DFT results

| compound | symmetry | method | remark | result |
|---|---|---|---|---|
| Sc-Mg-Rh-Zn compound Sc2MgRh4Zn | #166 | DFT (r2SCAN) | - | hull distance 3 meV atom⁻¹; E_coh per atom 4.96 eV/atom; electronic density of states at the Fermi level N(EF) 0.41 per eV per atom; band value of the electronic specific heat coefficient 7.68 mJ/(mol K²); density 8.09 g/cc |
| Zr-Bi compound Zr5Bi2 | #15 | DFT (r2SCAN) | - | hull distance 93 meV atom⁻¹; E_coh per atom 4.99 eV/atom; electronic density of states at the Fermi level N(EF) 0.89 per eV per atom; band value of the electronic specific heat coefficient 14.70 mJ/(mol K²); density 8.81 g/cc; ΔEf with SOC -0.239 eV/atom |
| ErPtAs | P63/mmc | DFT (r2SCAN) | 4f levels left out | hull distance 14 meV atom⁻¹; electronic density of states at the Fermi level N(EF) 0.21 per eV per atom; band value of the electronic specific heat coefficient 1.47 mJ/(mol K²); density 12.34 g/cc; ΔEf with SOC -1.344 eV/atom |
| V-Cr compound V14Cr | #136 | DFT (r2SCAN) | - | hull distance 38 meV atom⁻¹; E_coh per atom 4.55 eV/atom; electronic density of states at the Fermi level N(EF) 0.71 per eV per atom; band value of the electronic specific heat coefficient 25.2 mJ/(mol K²); density 6.29 g/cc |